With HSE06+SOC, we obtain for mobile electrons in tetragonal ZrCuSiP [No. 129] a maximum PF/τ at 900 K of 5.7 ×10¹⁰ W/(m K² s).
With r2SCAN+SOC, we obtain for mobile electrons in cubic HfS2 [No. 227] (remark: The undoped crystal's own electrons and holes change the coefficient by 10 μV/K or more up to 10¹⁸ per cm³ at 900 K, and the second set's often at heavier doping and lower temperature too. Those values hang on the gap, and on giving electrons and holes the same relaxation time. r2SCAN usually makes a gap too narrow. HSE06 gives these bands a gap of 1.37 eV) a maximum PF/τ at 300 K of 4.7 ×10¹⁰ W/(m K² s), a maximum PF/τ at 600 K of 13 ×10¹⁰ W/(m K² s) and a maximum PF/τ at 900 K of 25 ×10¹⁰ W/(m K² s).